1. Hf2Pd3Zn2 (space group C2/m): r2SCAN states at the Fermi level per eV per atom of its element (Hf 5d) 0.74, states at the Fermi level per eV per atom of its element (Pd 4d) 0.17, states at the Fermi level per eV per atom of its element (Zn 3d) 0.006
2. BaPd4SnAs2 (space group P4/mmm): r2SCAN states at the Fermi level per eV per atom of its element (Ba 5d) 0.31, states at the Fermi level per eV per atom of its element (Pd 4d) 0.37, states at the Fermi level per eV per atom of its element (Sn 5s) 0.064, states at the Fermi level per eV per atom of its element (Sn 5p) 0.52, states at the Fermi level per eV per atom of its element (As 4s) 0.054, states at the Fermi level per eV per atom of its element (As 4p) 0.51
3. CaFeNiAs2 (space group I-4m2): r2SCAN states at the Fermi level per eV per atom of its element (Ca 3d) 0.18, states at the Fermi level per eV per atom of its element (Fe 3d) 0.57, states at the Fermi level per eV per atom of its element (Ni 3d) 0.46, states at the Fermi level per eV per atom of its element (As 4s) 0.022, states at the Fermi level per eV per atom of its element (As 4p) 0.27
4. Ti4AuGeN2 (space group P-6m2): r2SCAN states at the Fermi level per eV per atom of its element (Ti 3d) 0.66, states at the Fermi level per eV per atom of its element (Au 5d) 0.17, states at the Fermi level per eV per atom of its element (Ge 4s) 0.015, states at the Fermi level per eV per atom of its element (Ge 4p) 0.18, states at the Fermi level per eV per atom of its element (N 2p) 0.046
5. Pd12PtIn3 (space group P4/mmm): r2SCAN states at the Fermi level per eV per atom of its element (Pd 4d) 0.97, states at the Fermi level per eV per atom of its element (Pt 5d) 1.70, states at the Fermi level per eV per atom of its element (In 5s) 0.12, states at the Fermi level per eV per atom of its element (In 5p) 0.13
6. CaMgZn10 (space group Pmmm): r2SCAN states at the Fermi level per eV per atom of its element (Ca 3d) 0.66, states at the Fermi level per eV per atom of its element (Zn 3d) 0.007
7. Y6Ge3TeSe2 (space group C2/m): r2SCAN+rVV10 states at the Fermi level per eV per atom of its element (Y 4d) 0.15, states at the Fermi level per eV per atom of its element (Ge 4s) 0.00, states at the Fermi level per eV per atom of its element (Ge 4p) 0.15, states at the Fermi level per eV per atom of its element (Te 5s) 0.001, states at the Fermi level per eV per atom of its element (Te 5p) 0.052, states at the Fermi level per eV per atom of its element (Se 4p) 0.040
8. La3IrSn3 (space group C2/m): r2SCAN states at the Fermi level per eV per atom of its element (La 5d) 0.69, states at the Fermi level per eV per atom of its element (La 4f) 0.071, states at the Fermi level per eV per atom of its element (Ir 5d) 0.61, states at the Fermi level per eV per atom of its element (Sn 5s) 0.024, states at the Fermi level per eV per atom of its element (Sn 5p) 0.33
9. NbRhIrPt (space group Pmmm): r2SCAN states at the Fermi level per eV per atom of its element (Nb 4d) 0.29, states at the Fermi level per eV per atom of its element (Rh 4d) 0.88, states at the Fermi level per eV per atom of its element (Ir 5d) 0.73, states at the Fermi level per eV per atom of its element (Pt 5d) 0.55
10. La2AgIn3 (space group P3m1): r2SCAN states at the Fermi level per eV per atom of its element (La 5d) 0.22, states at the Fermi level per eV per atom of its element (La 4f) 0.017, states at the Fermi level per eV per atom of its element (Ag 4d) 0.017, states at the Fermi level per eV per atom of its element (In 5s) 0.005, states at the Fermi level per eV per atom of its element (In 5p) 0.064
11. MgIrPtAl (space group F-43m): r2SCAN states at the Fermi level per eV per atom of its element (Ir 5d) 0.48, states at the Fermi level per eV per atom of its element (Pt 5d) 0.38, states at the Fermi level per eV per atom of its element (Al 3p) 0.24
12. tetragonal gadolinium disilicide: r2SCAN states at the Fermi level per eV per atom of its element (Gd 5d) 0.46, states at the Fermi level per eV per atom of its element (Gd 4f) 0.11, states at the Fermi level per eV per atom of its element (Si 3p) 0.23
13. HfGa2Al (space group I-4m2): r2SCAN states at the Fermi level per eV per atom of its element (Hf 5d) 0.55, states at the Fermi level per eV per atom of its element (Ga 4s) 0.017, states at the Fermi level per eV per atom of its element (Ga 4p) 0.13, states at the Fermi level per eV per atom of its element (Al 3p) 0.12
14. IrIn3 (space group Pnma): r2SCAN states at the Fermi level per eV per atom of its element (Ir 5d) 0.41, states at the Fermi level per eV per atom of its element (In 5s) 0.064, states at the Fermi level per eV per atom of its element (In 5p) 0.26
15. HfMoAl (space group Amm2): r2SCAN states at the Fermi level per eV per atom of its element (Hf 5d) 1.05, states at the Fermi level per eV per atom of its element (Mo 4d) 0.73, states at the Fermi level per eV per atom of its element (Al 3p) 0.28
16. TiZn15 (space group P-6m2): r2SCAN states at the Fermi level per eV per atom of its element (Ti 3d) 1.59, states at the Fermi level per eV per atom of its element (Zn 3d) 0.009
17. BiZr2O2 (space group I4/mmm): r2SCAN states at the Fermi level per eV per atom of its element (Bi 6s) 0.007, states at the Fermi level per eV per atom of its element (Bi 6p) 0.092, states at the Fermi level per eV per atom of its element (Zr 4d) 0.64, states at the Fermi level per eV per atom of its element (O 2p) 0.039
18. Ag13Au3 (space group Amm2): r2SCAN states at the Fermi level per eV per atom of its element (Ag 4d) 0.035, states at the Fermi level per eV per atom of its element (Au 5d) 0.063
19. CaAu4Al8Si (space group I4/mmm): r2SCAN states at the Fermi level per eV per atom of its element (Ca 3d) 0.21, states at the Fermi level per eV per atom of its element (Au 5d) 0.039, states at the Fermi level per eV per atom of its element (Al 3p) 0.23, states at the Fermi level per eV per atom of its element (Si 3p) 0.19
20. Pd5Ag (space group Cmmm): r2SCAN states at the Fermi level per eV per atom of its element (Pd 4d) 1.31, states at the Fermi level per eV per atom of its element (Ag 4d) 0.13
21. YMnFeB2 (space group I-4m2): r2SCAN states at the Fermi level per eV per atom of its element (Y 4d) 0.48, states at the Fermi level per eV per atom of its element (Mn 3d) 0.53, states at the Fermi level per eV per atom of its element (Fe 3d) 0.67, states at the Fermi level per eV per atom of its element (B 2p) 0.17
22. Ni8ZnP2 (space group P-1): r2SCAN states at the Fermi level per eV per atom of its element (Ni 3d) 0.68, states at the Fermi level per eV per atom of its element (Zn 3d) 0.016, states at the Fermi level per eV per atom of its element (P 3p) 0.27
23. BaRh2Zn3 (space group Cmcm): r2SCAN states at the Fermi level per eV per atom of its element (Ba 5d) 0.56, states at the Fermi level per eV per atom of its element (Rh 4d) 0.40, states at the Fermi level per eV per atom of its element (Zn 3d) 0.012
24. La2InSi2 (space group Pbam): r2SCAN states at the Fermi level per eV per atom of its element (La 5d) 0.45, states at the Fermi level per eV per atom of its element (La 4f) 0.069, states at the Fermi level per eV per atom of its element (In 5s) 0.11, states at the Fermi level per eV per atom of its element (In 5p) 0.23, states at the Fermi level per eV per atom of its element (Si 3p) 0.14